DFT results

| compound | space group | functional | orientationally averaged CLTE at room temperature calculated with HSE06 [×10⁻⁶ K⁻¹] | HSE06 average coefficient of linear thermal expansion between 300 and 1000 K [×10⁻⁶ K⁻¹] | HSE06 Grüneisen parameter γ at room temperature | thermal pressure coefficient γV at room temperature calculated with HSE06 [MPa/K] |
|---|---|---|---|---|---|---|
| PtGeO4 | No. 10 | hybrid HSE06, quasi-harmonic to first order | 3.3 | 4.8 | 0.94 | 2.65 |